Computed values

crystal & symmetry & case & theory & average surface stress (f$_{xx}$ + f$_{yy}$)/2 (positive in tension) [N/m] \\
\hline
tetragonal BaPdPtSn$_{2}$ & P4/nmm & (1 0 0) surface plane, BaPdPtSn$_{2}$-terminated, with BaPdPtSn$_{2}$ beneath & r²SCAN & 1.6 \\
tetragonal ordered Ag$_{2}$Te$_{0.5}$S$_{2.5}$ & I4/m & (1 1 0) surface plane, Ag-terminated, with S, S, Ag and TeS beneath & r²SCAN & 0.9 \\
tetragonal RuPdAl$_{2}$ & P4/mmm & (0 0 1) surface plane, terminated by a half-occupied layer of Pd, with Al beneath & r²SCAN & 1.4 \\
trigonal BaLaPt$_{2}$Zn$_{2}$ & P$\bar{3}$m1 & (0001) surface plane, terminated by a half-occupied layer of Ba, with Zn beneath & r²SCAN & 0.5 \\
monoclinic Ca$_{8}$Ga$_{2}$Al & C2/m & (0 1 0) surface plane, Ca$_{8}$Ga$_{2}$Al-terminated, with Ca$_{8}$Ga$_{2}$Al beneath & r²SCAN & 0.4 \\
orthorhombic TiNi$_{2}$Cu & Pmmn & (0 1 0) surface plane, terminated by a half-occupied layer of Ni, with TiCu beneath & r²SCAN & 1.8 \\
tetragonal Co$_{3}$Pt$_{5}$ & P4/mmm & (1 0 4) surface plane, Co$_{3}$Pt$_{5}$-terminated, with Co$_{3}$Pt$_{5}$ beneath & r²SCAN & 3.0 \\
monoclinic titanium trisulphide & P2$_{1}$/m & (1 0 $\bar{1}$) surface plane, terminated by a half-occupied layer of S, with Ti, a half-occupied layer of S and S beneath & r²SCAN+rVV10 & 0.2 \\
wurtzite indium mononitride & - & (10$\bar{1}$0) surface plane, InN-terminated, with InN beneath & r²SCAN & -1.2 \\
CoGeTe & Pbca & (010) surface, ending in Ge over Co & r²SCAN & -0.8 \\
monoclinic Sr$_{2}$Pt$_{2}$In & C2/c & (0 0 1) surface plane, terminated by a half-occupied layer of In, with Sr beneath & r²SCAN & 1.2 \\
BaAgAsS3 & C2/m & (110) surface, ending in BaAgS over S & r²SCAN+rVV10 & 0.2 \\
Y3SnC & Pm-3m & (110) surface, ending in half a plane of Y over YSnC & r²SCAN & 1.5 \\
orthorhombic Zr$_{2}$Te & Pnma & (1 0 1) surface plane, Zr-terminated, with Zr, Zr, 2 Te and Zr beneath & r²SCAN & -0.7 \\
galena (PbS) & Fm-3m & (100) surface, ending in PbS over PbS & r²SCAN+rVV10 & 0.3 \\
YRh3C & Pm-3m & (110) surface, ending in half a plane of Rh over YRhC & r²SCAN & 2.1 \\
tetragonal BaCrS$_{2}$ & P4/nmm & (0 0 1) surface plane, S-terminated, with Ba beneath & r²SCAN & 0.8 \\
Mn2FeGe3 & Cmmm & (001) surface, ending in half a plane of Ge over Mn2FeGe & r²SCAN & 0.5 \\
monoclinic Cu$_{2}$ZnSiTe$_{2}$S$_{2}$ & C2 & (1 0 0) surface plane, terminated by a half-occupied layer of Cu, with Te beneath & r²SCAN & -0.1 \\
trigonal ordered Ba$_{0.5}$Sr$_{0.5}$ZnSn & P$\bar{3}$m1 & (0001) surface plane, terminated by a half-occupied layer of Sr, with ZnSn beneath & r²SCAN & -0.4 \\
CaIn5O8 & F-43m & (100) surface, ending in half a plane of In over 2 O & r²SCAN & 0.9 \\
CeIr2Si & I41/amd & (103) surface, ending in Ce over Ir, Ce and Si & r²SCAN & 0.3 \\
cubic LiCu$_{2}$Si & Fm$\bar{3}$m & (1 1 1) surface plane, terminated by a half-occupied layer of Li, with Cu beneath & r²SCAN & 0.5 \\
cubic Co$_{5}$PtS$_{8}$ & F$\bar{4}$3m & (1 1 0) surface plane, terminated by a half-occupied layer of S, with a half-occupied layer of Co, a half-occupied layer of S and Co$_{3}$PtS$_{4}$ beneath & r²SCAN & 0.4 \\
tetragonal BaRh$_{2}$Ge$_{2}$ & I4/mmm & (1 0 1) surface plane, Ge-terminated, with Rh beneath & r²SCAN & 0.6 \\
orthorhombic ordered Sn$_{0.25}$Ge$_{0.75}$Te & Pmmm & (0 0 1) surface plane, terminated by a half-occupied layer of GeTe, with GeTe and SnTe beneath & r²SCAN+rVV10 & -0.1 \\
orthorhombic nickel monosilicide & Pmmn & (0 1 0) surface plane, terminated by a half-occupied layer of NiSi, with NiSi beneath & r²SCAN & 0.7 \\
Co5Ni2 & C2/m & (100) surface, ending in half a plane of Co over Ni, Co and Co & r²SCAN & 2.1 \\
monoclinic Ti$_{6}$C$_{5}$ & C2/m & (1 0 $\bar{1}$) surface plane, Ti-terminated, with Ti$_{4}$C$_{5}$ beneath & r²SCAN & 2.9 \\
cubic MnCoRhGa & F$\bar{4}$3m & (1 1 0) surface plane, MnCoRhGa-terminated, with MnCoRhGa beneath & r²SCAN & 1.9 \\
trigonal Cu$_{2}$Al$_{3}$ & P$\bar{3}$m1 & (0001) surface plane, Al-terminated, with Cu beneath & r²SCAN & 1.4 \\
tetragonal SrRu$_{2}$Ge$_{2}$ & I4/mmm & (1 0 1) surface plane, Ge-terminated, with Ru beneath & r²SCAN & -0.1 \\